Experimental results

## Tl4HfTe4 (R-3, R-3, hexagonal axes, Z = 9, X-ray diffraction)
Measured results
volume of the conventional unit cell: 2608 Å³, or 32.20 Å³ per atom